Computed values

orthorhombic VSi2 (vanadium disilicide) (Fddd) by r2SCAN -> rms vibrational amplitude of vanadium along a single axis at T = 0 K 0.035 Å, rms vibrational amplitude of silicon along a single axis at T = 0 K 0.046 Å